Calculated properties

Within BLYP, TiCo2Si (Fm-3m) is found to have a lowest optical phonon at the zone centre (negative if imaginary) of 202.5 cm⁻¹.
ZnIn6SiN8 (P-42m) was studied in GFN1-xTB (tight binding), where its lowest optical phonon at the zone centre (negative if imaginary) equals 61.57 cm⁻¹.
CdMgSeS (No. 25) (-2.25% (001) biaxial strain, out-of-plane dimension fixed) was studied in PET-OMAD-S (machine-learned potential), where its lowest optical phonon at the zone centre (negative if imaginary) equals 29.50 cm⁻¹.
Within HISS, Cu2RhMo (No. 123) (remark: doubtful: it relaxed to a cell whose proportions differ from the given one's by over 8%) is found to have a lowest optical phonon at the zone centre (negative if imaginary) of 115.0 cm⁻¹.